formula  symmetry  functional  energy of formation [eV per atom]
CuCoVO4  #74  r²SCAN+U+rVV10  -1.66
ZrPdSi2  #166  HSE06 hybrid DFT  -0.72
CsNaTeBr4Cl2  C2  r2SCAN meta-GGA  -1.28
In2Al2NSb3  #160  HSE06 hybrid DFT  0.06
YZr5Al4  P4/mmm  HSE06 hybrid DFT  -0.34
Li2CuSn  #216  r2SCAN meta-GGA  -0.33
Pr3Re2N6  #139  r2SCAN meta-GGA  -1.02
CaSc3(BO3)4  #155  r2SCAN meta-GGA  -3.09
RbIrF6  #166  DFT (PBEsol)  -1.92
LaNi2SbAs  #129  r2SCAN meta-GGA  -0.85
Sr2AgSi3  #70  r2SCAN meta-GGA  -0.53
orthorhombic NiGe  #62  optB86b-vdW  -0.33